DFT results

Formula & Space group & Theory & Remark & Magnetic moment [μB/formula unit] \\
\hline
BaHoFe$_2$O$_5$ & P4/mmm, No. 123 & PBEsol & 4f moments left out & 0.00 \\
MnPt$_3$O$_8$ & R-3m, No. 166 & HSEsol & not the ground state & 3.0 \\
Fe$_3$SiO$_5$ & C2/m, No. 12 & r2SCAN+U & the magnetic order is undecided & 0.00 \\
SrCaGe & Pnma & r2SCANh & - & 0.00 \\
In2USe3 & C2/m & r2SCAN+rVV10 & - & 2.03 \\
Heusler Co$_2$TiSi & - & vdW-DF-cx & - & 1.98 \\
La$_2$NiInO$_6$ & Pc, No. 7 & r2SCAN+U & the magnetic order is undecided & 1.0 \\
yttrium chromate(V) & I4$_1$/amd, No. 141 & vdW-DF-cx & - & 0.99 \\
ThRhSn & F-43m, No. 216 & r²SCAN & - & 0.67 \\
Eu$_2$HCl$_4$ & R-3m, No. 166 & r²SCAN & - & 14.0 \\
KNOF$_2$ & Pnma, No. 62 & r2SCAN+rVV10 & - & 0.00 \\
TaRh6In5 & P2/m & r²SCAN & - & 0.00 \\
NaLiRhO$_3$ & C2/m, No. 12 & r²SCAN & - & 1.00 \\
C-type lutetium pyrosilicate & - & r²SCAN & - & 0.00 \\
C14 NbFe$_2$ & - & r2SCAN0 & - & 4.97 \\
Ti$_2$TcRh & Fm-3m, No. 225 & PBEsol & - & 0.00 \\